BiSnIn₂Cu (No. 156); OFR2; conventional cell volume (Z = 1): 125.0 Å³
hcp Hf (No. 194); r²SCAN+D3; conventional cell volume: 44.08 Å³; number of atoms in the cell: 2
Be₂CaO₃ (No. 36); HSE; conventional cell volume (Z = 4): 217.2 Å³
Al₃B₃N₄As₂ (No. 156); r²SCAN+rVV10; conventional cell volume: 135.3 Å³; number of atoms in the cell: 12
ScSi₃N₅ (No. 61); r²SCAN; conventional cell volume: 797.0 Å³; number of formula units Z: 8
Pt2Si (I4/mmm); RPBE; conventional cell volume: 96.30 Å³; number of atoms in the cell: 6
Be3CdZn3S7 (R3m); r²SCAN+D3(BJ)-ATM; conventional cell volume (hexagonal axes, 42 atoms): 750.3 Å³
Bi₂InAu₂ (No. 194); r²SCAN+rVV10; conventional cell volume (Z = 2): 258.1 Å³
CdZn₂Au₈ (No. 12); GGA-PBEsol; conventional cell volume: 366.2 Å³; number of atoms in the cell: 22
LiSbO₃ (No. 167); mBEEF; conventional cell volume (hexagonal axes, 30 atoms): 308.8 Å³
YCs₃F₆ (No. 139); HSE; conventional cell volume (20 atoms): 530.6 Å³; volume per atom: 26.53 Å³
KLuTe2 (R-3m); r²SCAN+rVV10; conventional cell volume (hexagonal axes): 404.4 Å³; number of formula units Z: 3; volume per atom: 33.70 Å³
Au₅Ni (No. 65); GGA-PBEsol; conventional cell volume (12 atoms): 191.4 Å³
CaF₂ (No. 26); r²SCAN; conventional cell volume (6 atoms): 85.06 Å³
OsPdAs (F-43m); SOGGA; conventional cell volume (Z = 4): 187.1 Å³
SnIn₆Ag (No. 123); GGA-PBEsol; conventional cell volume: 193.6 Å³; number of atoms in the cell: 8; volume per atom: 24.20 Å³